Simulation summary

We ran PET-MAD-S 1.6 (machine-learned potential) on Al₂Au₂Se₃Te (C2) and found that its cell volume is 408.4 Å³, its number of formula units Z is 2 and its volume per atom is 25.52 Å³.
We ran SevenNet-l3i5 (machine-learned potential) on Li₂RbCsS₂ (P4mm) and found that its volume of the conventional unit cell is 154.0 Å³, its number of formula units Z is 1 and its volume per atom is 25.66 Å³.
When AgLi₃Se₂ (Ibam) is calculated with HSE06 hybrid DFT, the cell volume is 475.4 Å³ and the number of atoms in the cell is 24.
We ran PET-MAD-S 1.6 (machine-learned potential) on ZnBeSe₂ (P3m1) and found that its unit-cell volume (4 atoms) is 79.84 Å³ and its volume per atom is 19.96 Å³.
When WTaNa₅Se₈ (C2) is calculated with r2SCAN+rVV10, the unit-cell volume (Z = 4) is 1657 Å³ and the volume per atom is 27.62 Å³.
We ran r2SCAN meta-GGA on Tl₃Pd₂NiY₃ (P6̄2m) and found that its unit cell volume is 193.4 Å³ and its number of atoms in the cell is 9.
When Ga₂Zn₃AlCu₁₀ (Amm2) is calculated with DFT (PBEsol), the unit cell volume is 392.7 Å³, the number of atoms in the cell is 32 and the volume per atom is 12.27 Å³.
We ran r2SCAN meta-GGA on Ir₂La₄Cl (R3̄m) and found that its volume of the unit cell (hexagonal axes) is 662.8 Å³, its number of formula units Z is 3 and its volume per atom is 31.56 Å³.
We ran r2SCAN meta-GGA on BeNa₂RbF₆ (C2/c) and found that its volume of the unit cell (40 atoms) is 726.0 Å³.
When HgPb₂O₂Cl₂ (C2/m) is calculated with MS1, the unit cell volume is 322.9 Å³ and the number of formula units Z is 2.
We ran r2SCAN+U on Cs₁₆Li₁₆Co₇O₃₁BF (P1) and found that its unit cell volume is 1192 Å³ and its number of formula units Z is 1.
When ZnNaRbO₂ (C2/c) is calculated with r2SCAN meta-GGA, the volume of the unit cell (Z = 4) is 313.6 Å³.